With GGA-PBEsol, we obtain for BaCdP2Sr [Cmc21] a lowest optical phonon at the zone centre (negative if imaginary) of 67.34 cm⁻¹.

With PET-OMat-S (machine-learned potential), we obtain for B6V2W [R-3m] a lowest optical phonon at the zone centre (negative if imaginary) of 138.3 cm⁻¹.

Calculations on BaSrTe2 [R-3m] (+3% uniaxial strain along [11-20]) with MACE-MPA-0 (machine-learned potential) yield a lowest optical phonon at the zone centre (negative if imaginary) of 73.36 cm⁻¹.

With HSE, we obtain for ordered Hf0.5Zr1.5Pd [P4mm] (at 4 GPa) a lowest optical phonon at the zone centre (negative if imaginary) of 69.79 cm⁻¹.